First-principles data

| crystal | method | result |
|---|---|---|
| In₀.₈₁₂₅Ga₀.₁₈₇₅As/In₀.₃₁₂₅Al₀.₆₈₇₅As₀.₈₁₂₅Sb₀.₁₈₇₅ interface, coherently strained to (001)-oriented InAs | HSE06 + spin-orbit coupling | electron barrier from In₀.₈₁₂₅Ga₀.₁₈₇₅As into In₀.₃₁₂₅Al₀.₆₈₇₅As₀.₈₁₂₅Sb₀.₁₈₇₅ 0.849 eV; hole barrier from In₀.₈₁₂₅Ga₀.₁₈₇₅As into In₀.₃₁₂₅Al₀.₆₈₇₅As₀.₈₁₂₅Sb₀.₁₈₇₅ 0.0357 eV; calculated bandgap of In₀.₈₁₂₅Ga₀.₁₈₇₅As 0.262 eV; calculated bandgap of In₀.₃₁₂₅Al₀.₆₈₇₅As₀.₈₁₂₅Sb₀.₁₈₇₅ 1.15 eV |
| AlAs/Al0.5625Ga0.4375As on Al0.25Ga0.75As(001) | HSE06 + spin-orbit coupling | electron barrier from AlAs into Al₀.₅₆₂₅Ga₀.₄₃₇₅As 0.239 eV; hole barrier from AlAs into Al₀.₅₆₂₅Ga₀.₄₃₇₅As -0.259 eV; calculated bandgap of AlAs 1.98 eV; calculated bandgap of Al₀.₅₆₂₅Ga₀.₄₃₇₅As 1.96 eV |
| In₀.₃₇₅Ga₀.₆₂₅As₀.₃₇₅Sb₀.₆₂₅/In₀.₂₅Al₀.₇₅As₀.₁₂₅Sb₀.₈₇₅ interface, coherently strained to (001)-oriented GaSb | HSE06 + spin-orbit coupling | electron barrier from In₀.₃₇₅Ga₀.₆₂₅As₀.₃₇₅Sb₀.₆₂₅ into In₀.₂₅Al₀.₇₅As₀.₁₂₅Sb₀.₈₇₅ 0.922 eV; hole barrier from In₀.₃₇₅Ga₀.₆₂₅As₀.₃₇₅Sb₀.₆₂₅ into In₀.₂₅Al₀.₇₅As₀.₁₂₅Sb₀.₈₇₅ 0.169 eV; calculated bandgap of In₀.₃₇₅Ga₀.₆₂₅As₀.₃₇₅Sb₀.₆₂₅ 0.284 eV; calculated bandgap of In₀.₂₅Al₀.₇₅As₀.₁₂₅Sb₀.₈₇₅ 1.37 eV |
| In₀.₁₈₇₅Al₀.₈₁₂₅As/AlAs₀.₈₇₅P₀.₁₂₅ interface, coherently strained to (001)-oriented AlAs₀.₈₇₅Sb₀.₁₂₅ | HSE06 + spin-orbit coupling | electron barrier from In₀.₁₈₇₅Al₀.₈₁₂₅As into AlAs₀.₈₇₅P₀.₁₂₅ -0.241 eV; hole barrier from In₀.₁₈₇₅Al₀.₈₁₂₅As into AlAs₀.₈₇₅P₀.₁₂₅ 0.113 eV; calculated bandgap of In₀.₁₈₇₅Al₀.₈₁₂₅As 1.968 eV; calculated bandgap of AlAs₀.₈₇₅P₀.₁₂₅ 1.840 eV |